formula	space group	system	method	remark	top optical phonon [cm⁻¹]
full-Heusler Co₂TiSn	-	-	r²SCAN	without LO-TO splitting	232
Hf₃Ni₂Si₃	Cmcm	-	r²SCAN	without LO-TO splitting	414
Y₂GeO₅	Cmc2₁	-	MACE-MPA-0 (machine-learned potential)	without LO-TO splitting	768
YZn₁₂	I4/mmm	-	r²SCAN	without LO-TO splitting	264
Cd₂AsCl	I4̄2d	-	HISS	without LO-TO splitting	254
Cd₂P₃Cl	C2/c	-	r²SCAN	without LO-TO splitting	469
SrHfV₂O₈	P3̄m1	-	PET-MAD-S 1.6 (machine-learned potential)	without LO-TO splitting	955
NaMoW₂Se₃	P2₁/m	-	SevenNet-0 (machine-learned potential)	without LO-TO splitting	224
NbTi₂Si₂C₅	P3m1	-	MACE-MPA-0 (machine-learned potential)	without LO-TO splitting	634
Ti₄Ni₄In₂BiSb	I4̄	-	HSE06	without LO-TO splitting	265
SeOF₂	P2₁/m	at 1 GPa	r²SCAN+D3(BJ)	without LO-TO splitting	1030
AgCuMgSnTe₄	I4̄	-	r²SCAN	without LO-TO splitting	254
CaMg4S5	C2/m	-	r²SCAN	without LO-TO splitting	326
CuPt₄	I4/m	+0.8% biaxial strain in the (001) plane	GGA-PBEsol	without LO-TO splitting	185
Ga₄P₂AsSb	P3m1	-2% uniaxial strain along [1-100]	GFN1-xTB (tight binding)	without LO-TO splitting	334
CaMg2P2	P-3m1	-2.4% uniaxial strain along [0001]	GGA-PBEsol	without LO-TO splitting	326
Sr3MgSi2O8	P-3m1	-	r²SCAN	has imaginary modes; without LO-TO splitting	1036
YGaO₃	C2/c	-	r²SCAN	without LO-TO splitting	737
CdGaSbSe	R3m	-	vdW-DF2	without LO-TO splitting	188
Ba₂CoSi	R3m	-	GGA-PBEsol	without LO-TO splitting	308
4H-GeC	P63mc	-	r²SCAN	without LO-TO splitting	785
Ti4ON3	Pm-3m	-	r²SCAN	without LO-TO splitting	558
SrPr2Sc2O7	I4/mmm	-	MACE-MPA-0 (machine-learned potential)	without LO-TO splitting	685
Al₃N₂P	Imm2	-	r²SCAN	without LO-TO splitting	665
Cu₂CdSiO₂Te₂	C2	-	SevenNet-0 (machine-learned potential)	without LO-TO splitting	860
ZnPb3S3Se	R3m	on the lattice of SnPb3S3Se	GGA-PBEsol	doubtful: a control may not isolate what it is meant to, or may not be quite as described; without LO-TO splitting	221
ScZrRhCu	F4̄3m	+1.5% biaxial strain in the (001) plane	HSE06	without LO-TO splitting	243
Sr₂CaSe₃	Immm	-	r²SCAN+rVV10	without LO-TO splitting	193
Pb₃HgS₄	P1	-	PET-OMAD-S (machine-learned potential)	without LO-TO splitting	295
CrB-type NbB	Cmcm	+3% biaxial strain in the (010) plane	HSE06	without LO-TO splitting	548
ZnN	F4̄3m	-	PET-OMat-S (machine-learned potential)	without LO-TO splitting	426
NbRu5	P-62m	-	GGA-PBEsol	without LO-TO splitting	233